[DFT (r2SCAN)] Ca2AuIn3 (Pmm2): reflectance at a wavelength of 450 nm = 46 %, reflectance at a wavelength of 550 nm = 58 %, reflectance at a wavelength of 633 nm = 69 %, reflectance at a wavelength of 650 nm = 70 %
[DFT (r2SCAN)] La2Pt3Ge (Fmmm): reflectance at a wavelength of 450 nm = 44 %, reflectance at a wavelength of 550 nm = 42 %, reflectance at a wavelength of 633 nm = 52 %, reflectance at a wavelength of 650 nm = 54 %